First-principles data

zinc-blende ZnS (#216)
functional: LDA
unit cell volume: 148.3 Å³
number of atoms in the cell: 8

corundum-type Mg4Nb2O9
functional: B3LYP
unit cell volume (Z = 2): 328.5 Å³

triclinic Hf6Ge (#1)
functional: r2SCAN
unit cell volume: 1622 Å³
number of atoms in the cell: 77
volume per atom: 21.06 Å³

tetragonal CaIn (#139)
functional: r2SCAN
unit cell volume: 451.8 Å³
number of formula units Z: 8

monoclinic Ti3O3N2 (#15)
functional: HSE06
unit cell volume (32 atoms): 338.2 Å³

orthorhombic Ag2SiTeSe2 (#36)
functional: r2SCAN
unit cell volume: 640.6 Å³
number of atoms in the cell: 24

monoclinic zirconia
functional: r2SCAN+rVV10
unit cell volume: 140.1 Å³
number of formula units Z: 4
volume per atom: 11.68 Å³

tetragonal CaSnTe2 (#123)
functional: LDA
unit cell volume: 121.4 Å³
number of formula units Z: 1
volume per atom: 30.35 Å³

monoclinic Rb2Au2SeS5 (#5)
functional: OFR2
unit cell volume (20 atoms): 542.3 Å³
volume per atom: 27.11 Å³

monoclinic MgZn2Te3 (#9)
functional: r2SCAN
unit cell volume (Z = 4): 726.5 Å³

hexagonal YZrIn (#194)
functional: r2SCAN
unit cell volume: 152.2 Å³
number of atoms in the cell: 6

monoclinic La3Sc2Se7 (#12)
functional: r2SCAN+rVV10
unit cell volume (24 atoms): 629.5 Å³
volume per atom: 26.23 Å³

monoclinic HfZr3Si3Ge (#6)
functional: MACE-MPA-0 (machine-learned potential)
unit cell volume: 142.0 Å³
number of formula units Z: 1

tetragonal Zr6Os7Ga16 (#107)
functional: r2SCAN
unit cell volume (58 atoms): 946.0 Å³
volume per atom: 16.31 Å³

tetragonal Sr-122 (#139)
functional: r2SCAN
unit cell volume: 199.8 Å³
number of atoms in the cell: 10

tetragonal Fe3Co2Pt (#123)
functional: PBEsol
unit cell volume: 71.27 Å³
number of formula units Z: 1